DFT results

MoS3 in Imma, under biaxial strain of -2% in the (001) plane / GFN1-xTB (tight binding) / lowest optical phonon at the zone centre (negative if imaginary) 61.08 cm⁻¹